Task: estimate the DFT (PBE) result for HfTi2Mo2 (I4/mmm).
Answer: crystal density 8.93 g/cc, crystal binding energy relative to isolated atoms 5.95 eV atom⁻¹ and N(EF) 1.50 per eV per atom

Task: estimate the r2SCAN meta-GGA result for HfNiB (Pnma).
Answer: B0 215 GPa

Task: estimate the r2SCAN meta-GGA result for Rh2BiSb (P21/m) (no spin).
Answer: crystal density 11.10 g/cc, crystal binding energy relative to isolated atoms 4.29 eV atom⁻¹ and N(EF) 0.43 per eV per atom

Task: estimate the r²SCAN linear response, Monte Carlo result for CsFeO2 (Cc) (transition: Curie).
Answer: TC from linear-response Jij 1053 K